Simulation summary

PBE+D3(BJ) run on K2Zn2O3 (P21/c) finished: unit cell volume = 212.2 Å³, number of atoms in the cell = 14
r2SCAN run on NaHf₃N₄ (R3̄m, no. 166) finished: unit cell volume (hexagonal axes) = 295.7 Å³, number of formula units Z = 3